Simulation summary

At the r2SCAN+rVV10 level, LaYIrO5 (C2/m) (remark: the magnetic order is undecided) shows a maximum atomic magnetic moment μ_max of 0.43 μB, a magnetization of 0.00 T, an absolute spin polarisation at the Fermi level of 0.00 % and an energy gain of the FM state over the most stable alternative spin configuration of -2 meV per magnetic atom.